| Formula | Space group | Theory | Absorption cross section per unit volume of a small sphere in water from 400 to 700 nm [μm²/μm³] | Absorption cross section per unit volume of a small sphere in water from 700 to 1350 nm [μm²/μm³] |
|---|---|---|---|---|
| TaW2Mo8 | C2/m | r2SCAN | 9.5 | 4.3 |
| ScAlSi | P-62m | r2SCAN | 12 | 4.1 |
| RhPt3Bi4 | P2/m | r2SCAN | 17 | 3.3 |
| LiY2Ir | Fm-3m | r2SCAN | 19 | 9.5 |
| Sc2ZnSi2 | P4/mbm | r2SCAN | 12 | 5.8 |
| SmAlGe | I4_1md | r2SCAN | 15 | 4.8 |
| MgNi4Bi | F-43m | r2SCAN | 17 | 3.4 |
| IrCu4Zn3 | Immm | r2SCAN | 20 | 4.6 |
| TiPd9Sb2 | P4/mmm | r2SCAN | 12 | 3.7 |
| Zr4PdPt | P4/mcc | r2SCAN | 16 | 4.1 |
| Y2MnFeCl2 | P3m1 | r2SCAN+rVV10 | 16 | 5.8 |
| LaAgZn2Al | Imm2 | r2SCAN | 25 | 5.2 |
| YZrFe8B2 | P6/mmm | r2SCAN | 14 | 4.6 |
| CaAg4As2 | R-3m | r2SCAN | 12 | 2.0 |
| CrMn3Co4 | I4/mmm | r2SCAN | 12 | 3.2 |
| La2Pt4AuSb3 | P-4m2 | r2SCAN | 17 | 6.8 |
| SrPdAl3 | Cmcm | r2SCAN | 21 | 4.9 |
| Np2N | P-3m1 | r2SCAN | 11 | 5.2 |
| HfZrSb | Pnma | r2SCAN | 14 | 5.6 |
| HfCd | P4/nmm | r2SCAN | 12 | 4.9 |
| Sc3Ag2Zn | P-3m1 | r2SCAN | 24 | 11 |
| PdGe2 | Fm-3m | r2SCAN | 15 | 5.0 |
| ordered YAlGe0.5Si0.5 | Amm2 | r2SCAN | 11 | 4.5 |
| Zr5AgIn3 | P6_3/mcm | r2SCAN | 17 | 5.8 |